Q: What does PBE give for hexagonal Li3BiSe3 [P63]?
A: The unit cell volume is 394.2 Å³ and the number of atoms in the cell is 14.

Task: estimate the PBEsol result for hexagonal AgCu2Sn2 [P-6m2].
Answer: cell volume 94.94 Å³, number of formula units Z 1 and volume per atom 18.99 Å³

Q: What does r²SCAN give for orthorhombic HfB2O5 [Pbcn]?
A: The unit cell volume (32 atoms) is 368.3 Å³.

Q: What does r2SCAN+rVV10 give for Rb4SnO3 [Pbca]?
A: The unit cell volume is 1523 Å³ and the number of formula units Z is 8.

Q: What does optB86b-vdW give for Ca2(O2)Cl2 [C2/m]?
A: The cell volume is 232.1 Å³ and the number of formula units Z is 2.

Q: What does r²SCAN give for β-Ca3N2?
A: The cell volume V (hexagonal axes) is 542.7 Å³ and the number of formula units Z is 6.

Task: estimate the r²SCAN result for NaAcTe2 [R-3m].
Answer: unit-cell volume (hexagonal axes) 445.2 Å³ and number of formula units Z 3

Task: estimate the PBE result for tetragonal Cu2WSe4 [I-42m].
Answer: unit cell volume 381.1 Å³ and number of atoms in the cell 14

Task: estimate the PBEsol result for B2 HfRu [Pm-3m].
Answer: volume of the unit cell (2 atoms) 32.88 Å³

Task: estimate the r2SCANh result for tetragonal LiCuSe [I4/mmm].
Answer: unit cell volume (Z = 8) 568.1 Å³ and volume per atom 23.67 Å³

Q: What does r2SCAN+U give for Cs2NpB2O7 [C2/c]?
A: The conventional cell volume (48 atoms) is 832.8 Å³.

Task: estimate the r²SCAN result for orthorhombic Na2AlI3 [Immm].
Answer: unit cell volume 420.2 Å³ and number of formula units Z 2

Task: estimate the r²SCAN result for tetragonal Cd2OTe [I-42d].
Answer: volume of the unit cell (Z = 4) 380.6 Å³

Q: What does PBE give for beta-Sn [I41/amd]?
A: The volume of the conventional unit cell is 116.7 Å³ and the number of atoms in the cell is 4.

Task: estimate the r²SCAN result for tetragonal TiNbMoPd [P4mm].
Answer: volume of the unit cell 64.64 Å³ and number of formula units Z 1

Q: What does r2SCAN+rVV10 give for tetragonal CaY6ZrCON6 [P4/mmm]?
A: The conventional cell volume is 228.2 Å³ and the number of formula units Z is 1.

Task: estimate the SOGGA result for hexagonal ScSe [P-6m2].
Answer: unit cell volume (Z = 1) 39.44 Å³ and volume per atom 19.72 Å³

Q: What does r²SCAN give for Zr6MnZn5 [Immm]?
A: The unit cell volume is 431.5 Å³, the number of atoms in the cell is 24 and the volume per atom is 17.98 Å³.

Q: What does PBEsol give for monoclinic KSr2Si2PN6 [P21/c]?
A: The unit cell volume is 665.3 Å³ and the number of formula units Z is 4.

Q: What does r2SCAN+rVV10 give for tetragonal MnI2Br5 [I4]?
A: The cell volume V (Z = 2) is 532.0 Å³ and the volume per atom is 33.25 Å³.

Q: What does r²SCAN give for hexagonal Co5Cu [P-6m2]?
A: The cell volume V is 64.96 Å³, the number of atoms in the cell is 6 and the volume per atom is 10.83 Å³.

Task: estimate the r²SCAN result for MgTiAu6 [C2/m].
Answer: unit-cell volume 273.4 Å³ and number of formula units Z 2

Task: estimate the PET-OMat-S (machine-learned potential) result for MoAs [I41md].
Answer: unit cell volume (Z = 4) 131.0 Å³ and volume per atom 16.38 Å³

Q: What does r²SCAN give for C15 ScAl2 [Fd-3m]?
A: The volume of the unit cell is 431.5 Å³ and the number of formula units Z is 8.